First-principles data

According to r2SCAN, against HSE06's band edges, interstitial chlorine in monoclinic Al2 Ge2 O7 (space group C2/c) has a position of the defect's donor level below E_CBM of 3.24 eV, an acceptor ionization energy of 2.38 eV and a deepest defect level measured from the nearest band edge of 2.38 eV.

According to a hydrogen-like model (on r2SCAN's band mass), interstitial H in HgZnSeS (space group R3m) (remark: a hydrogen-like estimate) has a position of the defect's donor level below E_CBM of 0.01 eV and a deepest defect level measured from the nearest band edge of 0.01 eV.

At the a hydrogen-like model (on r2SCAN's band mass) level, a substitutional indium impurity at the palladium site in tetragonal PdS (remark: a hydrogen-like estimate) shows a position of the defect's donor level below E_CBM of 0.02 eV and a deepest defect level measured from the nearest band edge of 0.02 eV.

According to r2SCAN+rVV10, against HSE06's band edges, Sn on Te's site in Zn5Te4Se (space group P3m1) has a position of the defect's donor level below E_CBM of 1.49 eV, an acceptor ionization energy of 0.85 eV and a deepest defect level measured from the nearest band edge of 0.66 eV.

At the r2SCAN, against HSE06's band edges level, interstitial hydrogen in tetragonal Be1 Cd1 Te2 (space group I-42d) shows a position of the defect's donor level below E_CBM of 1.67 eV, an acceptor ionization energy of 0.99 eV, a deepest defect level measured from the nearest band edge of 0.99 eV and a ΔE_form(H_i, q = +1) at the VBM of 1.13 eV.

At the r2SCAN, against HSE06's band edges level, interstitial fluorine in orthorhombic O5 Sc2 Ti1 (space group Cmc21) shows a position of the defect's donor level below E_CBM of 3.43 eV, a deepest defect level measured from the nearest band edge of 1.55 eV and an acceptor ionization energy of 1.55 eV.

At the r2SCAN, against HSE06's band edges level, a substitutional nitrogen impurity at the oxygen site in monoclinic Ge1 Nb2 O6 (space group Cc) shows a position of the defect's donor level below E_CBM of 1.95 eV, an acceptor ionization energy of 0.93 eV and a N defect level depth (deepest level) of 0.93 eV.

At the r2SCAN, against HSE06's band edges level, Li on Zn's site in ZnGeO3 (space group Pnma) shows a position of the defect's donor level below E_CBM of 3.40 eV, a deepest defect level measured from the nearest band edge of 0.67 eV and an acceptor ionization energy of 0.67 eV.